First-principles data

Formula; Symmetry; Case; Theory; Remark; Result
YIr2O6; P-31m; -; r2SCAN meta-GGA; -; "4d orbital population per Y atom (occupied states) 1.0; normalized first moment of the occupied Y 4d projected density of states about the VBM -4.52 eV; 5d orbital population per Ir atom (occupied states) 6.5; normalized first moment of the occupied Ir 5d projected density of states about the VBM -3.76 eV; 2p orbital population per O atom (occupied states) 4.9; normalized first moment of the occupied O 2p projected density of states about the VBM -4.37 eV"
Ca2PtGaO6; P21/c; at 300 K; r2SCAN meta-GGA; "metallic, and in good metals electrons carry most of the heat; the lattice part leaves out scattering by electrons, so may be too high"; "lattice component of thermal conductivity (κ_l) 6.4 W/m·K; k_L (no isotope scattering) 6.4 W/m·K; phonon thermal conductivity for a grain size of 100 nm 4.4 W/m·K; thermal diffusivity due to phonons 2.2 mm²/s; C_V 2.92 MJ/(m³ K); heat-capacity-weighted anharmonic phonon linewidth as a percentage of frequency 1.9"
Y2Ru3Ge5; Ibam; -; r2SCAN + spin-orbit coupling; The undoped crystal's own electrons and holes change the coefficient by 10 μV/K or more up to 10²⁰ per cm³ at 300 K, up to 10²¹ at 600 K and up to 10²¹ at 900 K, and the second set's often at heavier doping and lower temperature too. Those values hang on the overlap, and on giving electrons and holes the same relaxation time. HSE06 gives these bands no gap; "ratio of a-axis electrical conductivity to relaxation time at 300 K without doping 33 ×10¹⁸ per Ω m s; ratio of a-axis electrical conductivity to relaxation time at 600 K without doping 44 ×10¹⁸ per Ω m s; ratio of a-axis electrical conductivity to relaxation time at 900 K without doping 50 ×10¹⁸ per Ω m s; intrinsic electrical conductivity in the b direction divided by the relaxation time at 300 K 12 ×10¹⁸ per Ω m s; intrinsic electrical conductivity in the b direction divided by the relaxation time at 600 K 15 ×10¹⁸ per Ω m s; intrinsic electrical conductivity in the b direction divided by the relaxation time at 900 K 18 ×10¹⁸ per Ω m s"
hexagonal SrC18(0001) surface; P-62m, no. 189; top layer 6 C, then 6 C and Sr; r2SCAN+rVV10; -; workfunction 3.97 eV
orthorhombic MgRhSb; Pnma, no. 62; -; r2SCAN meta-GGA; -; "unscreened free-electron (Drude) plasma energy 3.62 eV; minimum unscreened ħω_p over polarizations 2.62 eV; energy of the lowest-lying plasmon 16.30 eV; opaque-surface solar absorptance α_sol 49 %; luminous transmittance of a 10 nm thick film 35 %; energy width ΔE of the hyperbolic window 0.00 eV"
Sc4Si3; I-43d; -; r2SCAN meta-GGA; -; "modulus of elasticity in shear 57 GPa; Young modulus 140 GPa"
tetragonal Ba5PtSe4; I4/mmm, no. 139; holes; r2SCAN + spin-orbit coupling; The undoped crystal's own electrons and holes change the coefficient by 10 μV/K or more up to 10¹⁸ per cm³ at 900 K, and the second set's often at heavier doping and lower temperature too. Those values hang on the gap, and on giving electrons and holes the same relaxation time. r2SCAN usually makes a gap too narrow; "peak τ-scaled power factor σS²/τ at 300 K 13 ×10¹⁰ W/(m K² s); peak τ-scaled power factor σS²/τ at 600 K 22 ×10¹⁰ W/(m K² s); peak τ-scaled power factor σS²/τ at 900 K 28 ×10¹⁰ W/(m K² s)"
triclinic FeSi4P4(001) surface; P1, no. 1; top layer Si, then P, Si and P and, on the other side, top layer P, then Si, P and Fe; r2SCAN meta-GGA; -; "γ_avg 1.49 J/m²; half the trace of the mean surface stress tensor (tensile positive) 1.1 N/m"
trigonal Fr2PoO3; P-3, no. 147; -; r2SCAN+rVV10; -; "nearest-neighbour Po–O distance 1.97 Å; nearest-neighbour Fr–O distance 3.08 Å"
trigonal TaTiMoS6; P3m1, no. 156; -; rVV10; -; volume per atom 19.3 Å³/atom
Li2TiN2; P-3m1; +2.4% uniaxial strain along [1-100]; r2SCAN meta-GGA; -; "lowest zone-center optical phonon frequency (negative if imaginary) -48.90 cm⁻¹; mean clamped-ion dielectric constant 8.878; orientationally averaged refractive index in the long-wavelength limit 2.980"
monoclinic NiNb4C2S4; P2/m, no. 10; -; r2SCAN meta-GGA; -; "plasma energy 2.88 eV; r.m.s. Fermi speed 4.05 ×10⁵ m/s; ρ_0 × λ 26.2 ×10⁻¹⁶ Ω m²; smallest principal plasma frequency 1.18 eV; ω_p,max 3.80 eV; product of bulk resistivity and mean free path (ρ_0λ) along the optimal axis 16.2 ×10⁻¹⁶ Ω m²"
NiSn; P63/mmc; -1.5% uniaxial strain along [0001]; LDA (VWN); -; "DOS near E_F (about ±0.2 eV) 0.513 states/eV per atom; average electron speed at the Fermi level 7.195 10⁵ m/s"
tetragonal Ti3CoNi2; P4/mmm, no. 123; -; r2SCAN + spin-orbit coupling; -; "orbital moment μ_L of Co for spins parallel to the c axis 0.038 Bohr magnetons; orbital magnetic moment of cobalt with spins along the a axis 0.039 Bohr magnetons; orbital magnetic moment of nickel with spins along the a axis 0.004 Bohr magnetons"
rhombohedral YScP2; R-3m, no. 166; -; r2SCAN meta-GGA; -; calculated E_g 0.00 eV
tetragonal Zr2Ti5Co2Ni; P4/mbm, no. 127; -; r2SCAN meta-GGA; -; calculated E_g 0.00 eV